Calculated properties

compound  space group  system  experiment  functional  remark  heat of formation [eV per atom]
A-type Dy2O3  -  -  Dy2O3 (Ia-3): formation enthalpy -1866 kJ/mol (298 K)  r²SCAN  -  -3.87
Ni2SnSb  R-3m  -  -  r²SCAN  doubtful: it relaxed to a cell whose proportions differ from the given one's by over 8%  0.12
monoclinic BaBiSb  P21/m, monoclinic  -  -  r²SCAN  -  -0.85
monoclinic Mn3Al4Si2  C2, monoclinic  -  -  r²SCAN  -  -0.21
tetragonal V3Ir2  P4/mmm, tetragonal  -  -  r²SCAN  -  -0.46
trigonal ordered Ba0.5Sr0.5NiP  P-3m1, trigonal  -  -  r²SCAN  -  -0.90
tetragonal ordered ZnS0.5Te0.25Se0.25  I-4, tetragonal  superlattice with a 1 + 1 repeat  -  PBEsol  -  -0.65
tetragonal MnCo2In3  P4/mmm, tetragonal  -  -  PBEsol  -  0.15
cubic Ce6Mg23C  Fm-3m, cubic  -  -  r²SCAN  -  -0.10
trigonal Ti8Al4CN3  P-3m1, trigonal  -  -  r²SCAN+rVV10  -  -1.19
orthorhombic Y3RhIr2Ga2Sn  Amm2, orthorhombic  -  -  r²SCAN  -  -0.91
pyrochlore Sc2Si2O7  -  -  -  HSE06  -  -3.24